DFT results

Within r2SCAN+rVV10, RbBaNbS4 [#11] is found to have an electron density of states mass of 1.7 m_e, an effective density of conduction states at 300 K of 5.5e+19 per cm³, a distance to the next conduction band of 0.29 eV, a hole mass of 1.7 m_e, a hole density of states mass of 4.2 m_e and an effective density of valence states at 300 K of 2.2e+20 per cm³.
monolayer MoSi2N4 stacked on monolayer GaS was studied in r2SCAN+rVV10 with HSE06 band edges, where its electron barrier from the lower sheet into the upper equals -0.0589 eV.
Within r²SCAN, NaAu(IO3)4 [#1] is found to have an energy above hull of 7 meV/atom, a cohesive energy of 2.85 eV/atom, a density of 5.40 g/cm³ and a formation energy with spin-orbit coupling of -0.423 eV/atom.
Within PBEsol, AlB4N5 [I-4m2] is found to have a formation energy of -1.22 eV per atom.
Within r²SCAN, Hf2Au2Al [Cmmm] is found to have a states at the Fermi level per eV per atom of its element (Hf 5d) of 1.01, a states at the Fermi level per eV per atom of its element (Au 5d) of 0.097 and a states at the Fermi level per eV per atom of its element (Al 3p) of 0.23.
Within r²SCAN, Ta13Mo3 [Amm2] is found to have a reflectance (450 nm) of 49 %, a reflectance (550 nm) of 49 %, a reflectance (633 nm) of 50 % and a reflectance (650 nm) of 51 %.
ordered Sr0.5Ca0.5O2 [#13] was studied in PBEsol, where its mean electronic relative permittivity equals 3.439 and its long-wavelength refractive index (mean over directions) equals 1.854.
Within r²SCAN, Sc4PdZnGa2 [R-3m] is found to have a shear modulus of 47.0 GPa, a Young's modulus of 121 GPa, a Poisson ratio of 0.28, a density of 5.52 g/cm³, a hydrostatic bulk modulus of 93.1 GPa and a universal anisotropy index of 0.88.
Within r2SCAN+rVV10, a random alloy of Cu2Cd0.9Zn0.1GeTe4 [I-42m] is found to have a formation energy of -0.20 eV per atom.
Within r2SCAN+rVV10, Hf2PS2 [#166] is found to have a wavelength (dip in reflectance) of 500 nm and a reflectance (dip in reflectance) of 19 %.
When FeSi (P213) is measured, the density is 6.1 g/cm³. FeSi [C2/m] was studied in r²SCAN, where its density equals 5.69 g/cm³, its energy above competing phases equals 116 meV/atom, its cohesive energy equals 4.83 eV/atom and its states at Fermi level equals 0.34 per eV per atom.
Within HSE06, Si on B's site in K2Zr(BO3)2 [R-3m] is found to have a transition level above valence band (+1/-1) of 3.15 eV and a transition level below conduction band (+1/-1) of 2.15 eV.
Within HSE06 with r2SCAN's spin-orbit shift, monolayer BiOI stacked on monolayer PtSe2 is found to have a computed lower sheet's gap of 1.741 eV and a computed upper sheet's gap of 2.015 eV.
Cu3VSe2S2 [Cmm2] was studied in r2SCAN with spin–orbit coupling (remark: The undoped crystal's own electrons and holes change the coefficient by 10 μV/K or more up to 10¹⁸ per cm³ at 900 K, and the second set's often at heavier doping and lower temperature too. Those values hang on the gap, and on giving electrons and holes the same relaxation time. r2SCAN usually makes a gap too narrow. HSE06 gives these bands a gap of 1.77 eV), where its undoped conductivity over relaxation time (a, 600 K) equals 0.00056 ×10¹⁸ per Ω m s, its undoped conductivity over relaxation time (a, 900 K) equals 0.031 ×10¹⁸ per Ω m s, its undoped conductivity over relaxation time (b, 600 K) equals 0.00055 ×10¹⁸ per Ω m s, its undoped conductivity over relaxation time (b, 900 K) equals 0.032 ×10¹⁸ per Ω m s, its undoped conductivity over relaxation time (c, 600 K) equals 0.00050 ×10¹⁸ per Ω m s and its undoped conductivity over relaxation time (c, 900 K) equals 0.028 ×10¹⁸ per Ω m s.
Within r2SCAN+rVV10, Ta2PdSe2S4 [#12] is found to have a shear modulus of 24.1 GPa, a Young's modulus of 61.2 GPa, a Poisson ratio of 0.27, a density of 6.83 g/cm³, a hydrostatic bulk modulus of 33.6 GPa and a universal anisotropy index of 3.8.
Y4Ni3Pd [Pmm2] was studied in r²SCAN, where its interband ε2 (3 eV) equals 11 and its interband ε2 (5 eV) equals 5.5.
A (11-20) slab of Mn2AuC [#166] (film 4.3 angstroms in thickness) was studied in r²SCAN (remark: doubtful), where its surface energy equals 1.80 J/m².
Within DD-RSH-CAM, MgLa2TiO6 [#12] is found to have a computed band gap of 6.30 eV.
Electrons in HoAuSn [F-43m] was studied in HSE06, where its Seebeck coefficient at 900 K (doping 1e+18 per cm³) equals -8 μV/K, its Seebeck coefficient at 900 K (doping 1e+19 per cm³) equals -38 μV/K, its Seebeck coefficient at 900 K (doping 1e+20 per cm³) equals -181 μV/K and its Seebeck coefficient at 900 K (doping 1e+21 per cm³) equals -87 μV/K.
Within r²SCAN, CuScOSe [#129] is found to have a bulk modulus of 101 GPa.
Within r2SCAN+rVV10, Cs2MnTe2 [Ibam] is found to have a mean on site force constant (Cs) of 25 N/m, a mean on site force constant (Mn) of 82 N/m and a mean on site force constant (Te) of 67 N/m.
As measured, GeO2 (amorphous) has a Poisson's ratio of 0.192 and a longitudinal speed of sound of 3.61 km/s (290 K). As measured, GeO2 (rutile, P42/mnm) has a transverse speed of sound of 4.85 km/s (polycrystal). As measured, GeO2 (tetragonal, P42/mnm) has a Debye temperature of 870 K. pyrite-type germanium dioxide was studied in PBEsol, where its Poisson's ratio (Hill average) equals 0.251, its longitudinal speed of sound in a polycrystal equals 8.343 km/s, its transverse speed of sound in a polycrystal equals 4.811 km/s and its elastic Debye temperature equals 772.9 K.
Within RPA@r2SCAN, CaAg2Se2 [#164] is found to have a formation energy of -0.98 eV per atom.
Within r²SCAN, Zr4RuZn3 [#123] is found to have a permittivity at 633 nm (ε1) of 1.4 and a permittivity at 633 nm (ε2) of 26.